Calculated properties

According to r²SCAN, TiCrB<sub>4</sub> in P6/mmm has a unit-cell volume (Z = 1) of 49.02 Å³.
At the r²SCAN level, Ti<sub>6</sub>Mn<sub>3</sub>TlIn<sub>2</sub> in Cmmm shows a unit-cell volume (24 atoms) of 384.7 Å³ and a volume per atom of 16.03 Å³.
According to r²SCAN, BaRu<sub>2</sub>Ga<sub>5</sub> in C2/m has a unit-cell volume of 340.0 Å³ and a number of atoms in the cell of 16.
At the HSE level, TaW<sub>6</sub>Ru in P4/mmm shows a unit-cell volume (8 atoms) of 126.1 Å³.
At the rVV10 level, Sc<sub>3</sub>Hf<sub>3</sub>MnTe<sub>2</sub> in P-62m shows a unit-cell volume (Z = 1) of 195.6 Å³ and a volume per atom of 21.73 Å³.
According to GGA-PBEsol, MnCuGa in P63/mmc has a unit-cell volume of 75.95 Å³, a number of formula units Z of 2 and a volume per atom of 12.66 Å³.
At the r2SCAN+rVV10 level, Na3PO4 in Pmn21 shows a unit-cell volume (16 atoms) of 213.9 Å³.
According to GGA-PBEsol, Pb2FeTaO6 in P4/mmm (remark: not the ground state) has a unit-cell volume of 125.1 Å³ and a number of formula units Z of 1.
According to r²SCAN, PtIrSi in F-43m has a unit-cell volume (Z = 4) of 179.8 Å³ and a volume per atom of 14.98 Å³.
At the r²SCAN level, Li<sub>3</sub>In<sub>3</sub>Ga<sub>2</sub>Nb<sub>4</sub>O<sub>8</sub> in P-3 shows a unit-cell volume of 1055 Å³ and a number of atoms in the cell of 80.
At the HSE level, In<sub>3</sub>Ga<sub>2</sub>Sb<sub>5</sub> in Cm shows a unit-cell volume of 650.0 Å³ and a number of formula units Z of 2.
At the CHGNet 0.3.0 (machine-learned potential) level, TaV<sub>2</sub>MoO<sub>6</sub> in R3 (remark: doubtful: it relaxed to a cell whose proportions differ from the given one's by over 8%) shows a unit-cell volume (hexagonal axes) of 361.2 Å³ and a number of atoms in the cell of 30.